Calculated properties

Compound & Space group & Method & Conventional cell volume (hexagonal axes, Z = 6) [Å³] \\
\hline
rhombohedral O18Sc2Se6Sr3 & R-3c & r2SCAN & 2775 \\